DFT results

- hexagonal ordered Ta₀.₅Nb₀.₅C (P-6): PET-OMat-S (machine-learned potential) volume of the unit cell (12 atoms) 148.0 Å³
- rhombohedral LiPd₂S₃ (lithium palladium sulfide) (R-3m): r2SCAN+rVV10 volume of the unit cell (hexagonal axes, 36 atoms) 673.2 Å³, volume per atom 18.70 Å³
- orthorhombic barium zinc fluoride (BaZnF₄) (Cmc2₁): B3LYP volume of the unit cell (24 atoms) 375.6 Å³
- Sb4S3 (R-3m): LDA volume of the unit cell (hexagonal axes, Z = 3) 523.7 Å³